DFT results

Ir3Rh3Sn2 [R-3m], 1 + 1 superlattice / PBEsol+DMFT / Sommerfeld constant: 23.920 mJ/(mol K²)